We ran r2SCAN on Sr4CaS5 (I4/mmm) and found that its volume of the unit cell is 535.0 Å³, its number of formula units Z is 2 and its volume per atom is 26.75 Å³. When KNaLi2O2 (P4/nmm) is calculated with r2SCAN, the unit cell volume is 138.2 Å³ and the number of formula units Z is 2. We ran PET-OMAD-S+D3(BJ) (machine-learned potential) on In2Se5S (P1, #1) and found that its cell volume (8 atoms) is 199.9 Å³. When beta-CdTeO3 (Pnma, #62) is calculated with optB88-vdW, the cell volume (80 atoms) is 1216 Å³ and the volume per atom is 15.20 Å³. We ran PBE on V3Cr6Co3C2 (Imm2) and found that its unit-cell volume (56 atoms) is 611.5 Å³. We ran PBEsol on Ir3TiSc2 (P2/m, #10) and found that its unit cell volume (6 atoms) is 94.20 Å³. We ran PBEsol on rock-salt LaTe (Fm-3m) and found that its unit cell volume (8 atoms) is 260.9 Å³ and its volume per atom is 32.62 Å³. When HfPbTl2Cl8 (P2/m, #10) is calculated with r2SCAN+rVV10, the unit cell volume (Z = 1) is 376.3 Å³. When ZnInAsTe (I212121) is calculated with r2SCAN, the unit cell volume (Z = 4) is 456.8 Å³. When NbSe2H (R3m) is calculated with LDA, the cell volume (hexagonal axes, Z = 3) is 189.6 Å³ and the volume per atom is 15.80 Å³. We ran r2SCAN on Pt2MgSr2 (Immm, #71) and found that its unit cell volume is 246.7 Å³ and its number of atoms in the cell is 10. When CsNaF2 (R-3m) is calculated with SevenNet-0 (machine-learned potential), the conventional cell volume (hexagonal axes) is 241.8 Å³ and the number of atoms in the cell is 12. We ran r2SCAN on LiGaO2 (Pna21) and found that its unit cell volume is 171.5 Å³ and its number of atoms in the cell is 16. We ran PBEsol on AlCu2Y3 (P4/mmm, #123) and found that its unit cell volume is 125.9 Å³ and its number of formula units Z is 1. When Hg2Cd2SeSTe2 (Pm, #6) is calculated with r2SCAN, the conventional cell volume (8 atoms) is 250.0 Å³. When MoCsTeO6 (C2, #5) is calculated with r2SCAN, the volume of the unit cell is 586.4 Å³, the number of atoms in the cell is 36 and the volume per atom is 16.29 Å³. We ran HSE06 on AuRbK2Br2 (Imm2, #44) and found that its unit cell volume is 478.6 Å³ and its number of atoms in the cell is 12. When ZrSi2Ge3 (P3m1, #156) is calculated with LAK, the unit-cell volume is 297.9 Å³, the number of atoms in the cell is 12 and the volume per atom is 24.82 Å³. We ran r2SCAN+D4 on MgCs2H4 (I4/mmm, #139) and found that its unit cell volume is 267.3 Å³ and its number of formula units Z is 2. When Ga3InP4 (Cm, #8) is calculated with PBEsol, the volume of the conventional unit cell is 340.9 Å³, the number of atoms in the cell is 16 and the volume per atom is 21.31 Å³. When Ti3Mg2O8 (P31c, #159) is calculated with r2SCAN+rVV10, the unit cell volume is 281.8 Å³, the number of formula units Z is 2 and the volume per atom is 10.84 Å³. When NiSiP2 (C2, #5) is calculated with r2SCAN, the unit cell volume (8 atoms) is 133.5 Å³ and the volume per atom is 16.69 Å³. We ran GFN1-xTB (tight binding) on AlB3N2P2 (P-6m2) (remark: doubtful: it relaxed to a cell whose proportions differ from the given one's by over 8%) and found that its cell volume V (Z = 1) is 88.08 Å³. We ran r2SCAN on Ga4LiNa3Si8O24 (P2, #3) and found that its conventional cell volume (40 atoms) is 415.2 Å³. When SnCuBa (P4/nmm, #129) is calculated with r2SCAN, the unit cell volume (6 atoms) is 173.6 Å³ and the volume per atom is 28.93 Å³. When GaInB2N4 (R3m, #160) is calculated with PBEsol, the unit cell volume (hexagonal axes) is 225.7 Å³ and the number of formula units Z is 3. When Sn7S5Se2 (C2/m, #12) is calculated with MACE-MPA-0 (machine-learned potential), the unit-cell volume is 725.1 Å³ and the number of atoms in the cell is 28. We ran PET-OMAD-S (machine-learned potential) on Ti2HfN (Cmmm, #65) and found that its cell volume (8 atoms) is 114.9 Å³. When Ag3Rb2KO6 (P2/m, #10) is calculated with r2SCAN, the unit cell volume (12 atoms) is 201.7 Å³. When chalcopyrite GaLiSe2 is calculated with r2SCAN, the unit-cell volume is 373.4 Å³ and the number of atoms in the cell is 16. We ran rVV10 on cubic NiO (remark: not the ground state) and found that its unit cell volume (8 atoms) is 76.50 Å³. We ran r2SCANh on ilmenite-type MnNiO3 and found that its unit-cell volume (hexagonal axes, 30 atoms) is 278.7 Å³.